DFT results

film of BP(110) (F-43m) on Ca3AsN(100) (Pnma) by r2SCAN+rVV10 with HSE06 band edges => valence-band edge of BP above that of Ca3AsN -1.52 eV, conduction-band edge of BP above that of Ca3AsN -1.20 eV
film of Bi2TeO6(010) (Cmce) on ZnGeP2(100) (I-42d) by r2SCAN+rVV10 with HSE06 band edges => valence-band edge of Bi2TeO6 above that of ZnGeP2 -1.46 eV, conduction-band edge of Bi2TeO6 above that of ZnGeP2 -0.36 eV
film of InSe(0001) (P63/mmc) on Al2O3(0001) (R-3c) by r2SCAN+rVV10 with HSE06 band edges => valence-band edge of InSe above that of Al2O3 1.59 eV, conduction-band edge of InSe above that of Al2O3 -5.48 eV
film of CaSnF6(01-12) (R-3) on InGaO3(0001) (P63/mmc) by r2SCAN+rVV10 with HSE06 band edges => valence-band edge of CaSnF6 above that of InGaO3 -3.99 eV, conduction-band edge of CaSnF6 above that of InGaO3 0.684 eV
film of AlAs(110) (F-43m) on InGaP2(112) (P-4m2) [zincblende (110)] by r2SCAN+rVV10 with HSE06 band edges => valence-band edge of AlAs above that of InGaP2 -0.199 eV, conduction-band edge of AlAs above that of InGaP2 0.000537 eV
film of BeTe(110) (F-43m) on Th3N4(0001) (R-3m) by r2SCAN+rVV10 with HSE06 band edges => valence-band edge of BeTe above that of Th3N4 0.751 eV, conduction-band edge of BeTe above that of Th3N4 0.900 eV
I4/mmm Nd2O2Te(103) on R-3m La2GeI2(0001) by r2SCAN+rVV10 with HSE06 band edges (remark: 4f levels left out) => valence-band edge of Nd2O2Te above that of La2GeI2 0.39 eV, conduction-band edge of Nd2O2Te above that of La2GeI2 1.92 eV
film of GeSe(100) (Pnma) on PbSe(111) (Fm-3m) by r2SCAN+rVV10 with HSE06 band edges => valence-band edge of GeSe above that of PbSe -0.73 eV
film of CaSnO3(10-14) (R-3) on CaS(100) (Fm-3m), fit 2 by r2SCAN+rVV10 with HSE06 band edges => valence-band edge of CaSnO3 above that of CaS -2.06 eV, conduction-band edge of CaSnO3 above that of CaS -0.657 eV
F-43m CdTe(110) on P-3m1 Nd2O2Se(01-11) by r2SCAN+rVV10 with HSE06 band edges (remark: 4f levels left out) => valence-band edge of CdTe above that of Nd2O2Se 0.607 eV, conduction-band edge of CdTe above that of Nd2O2Se -1.08 eV
film of CdTe(110) (F-43m) on Ag2SiS3(001) (P21/c), fit 2 by r2SCAN+rVV10 with HSE06 band edges => valence-band edge of CdTe above that of Ag2SiS3 0.265 eV, conduction-band edge of CdTe above that of Ag2SiS3 -0.952 eV
film of Si(110) (Fd-3m) on Y6WO12(10-11) (R-3), fit 3 by r2SCAN+rVV10 with HSE06 band edges => valence-band edge of Si above that of Y6WO12 3.78 eV, conduction-band edge of Si above that of Y6WO12 0.478 eV
film of InSb(110) (F-43m) on CdZnTe2(112) (P-4m2) [zincblende (110)], fit 2 by HSE06 (remark: not checked against measurements) => valence-band edge of InSb above that of CdZnTe2 0.71 eV, conduction-band edge of InSb above that of CdZnTe2 -0.73 eV
Fm-3m PbS(100) on F-43m CdTe(100) by r2SCAN+rVV10 with HSE06 band edges => valence-band edge of PbS above that of CdTe 0.115 eV, conduction-band edge of PbS above that of CdTe -0.733 eV
film of InS(010) (Pnnm) on Si(111) (Fd-3m), fit 2 by r2SCAN+rVV10 with HSE06 band edges => valence-band edge of InS above that of Si -0.445 eV, conduction-band edge of InS above that of Si 0.327 eV
I-42d CuInSe2(101) on I-42d CuInS2(101), fit 2 by r2SCAN+rVV10 with dielectric-dependent hybrid r2SCAN band edges (remark: not checked against measurements) => valence-band edge of CuInSe2 above that of CuInS2 0.15 eV, conduction-band edge of CuInSe2 above that of CuInS2 -0.23 eV; vs experimental value: the interface of CuInS2 with CuInSe2 (chalcopyrite): valence band offset 0.87 eV (in size, XPS)
film of Al2O3(01-12) (R-3c) on Cs2P3(001) (Fmmm) by r2SCAN+rVV10 with HSE06 band edges => valence-band edge of Al2O3 above that of Cs2P3 -6.24 eV, conduction-band edge of Al2O3 above that of Cs2P3 0.57 eV
film of NaMgF3(001) (Pnma) on Ca2Ga2O5(010) (Ima2) by r2SCAN+rVV10 with HSE06 band edges => valence-band edge of NaMgF3 above that of Ca2Ga2O5 -3.73 eV, conduction-band edge of NaMgF3 above that of Ca2Ga2O5 1.87 eV
film of BaTe(100) (Fm-3m) on Si2CN4(100) (Aea2) by r2SCAN+rVV10 with HSE06 band edges => valence-band edge of BaTe above that of Si2CN4 2.05 eV, conduction-band edge of BaTe above that of Si2CN4 -1.67 eV
P-421m BaS3(001) on Fd-3m C(100) by r2SCAN+rVV10 with HSE06 band edges => valence-band edge of BaS3 above that of C 0.0590 eV, conduction-band edge of BaS3 above that of C -2.79 eV
film of MgH2(100) (P42/mnm) on ZrO2(111) (Fm-3m) by r2SCAN+rVV10 with HSE06 band edges => valence-band edge of MgH2 above that of ZrO2 0.52 eV, conduction-band edge of MgH2 above that of ZrO2 0.41 eV
film of CdSe(11-20) (P63mc) on LaVO4(001) (P21/c) by r2SCAN+rVV10 with HSE06 band edges => valence-band edge of CdSe above that of LaVO4 2.77 eV, conduction-band edge of CdSe above that of LaVO4 -0.894 eV
film of MgB9N(0001) (R-3m) on BeO(0001)A (P63mc) by r2SCAN+rVV10 with HSE06 band edges => valence-band edge of MgB9N above that of BeO 4.74 eV, conduction-band edge of MgB9N above that of BeO -2.50 eV
film of BaAgP(10-12) (P63/mmc) on InAs(110) (F-43m) by r2SCAN+rVV10 with HSE06 band edges => valence-band edge of BaAgP above that of InAs 0.55 eV, conduction-band edge of BaAgP above that of InAs 1.00 eV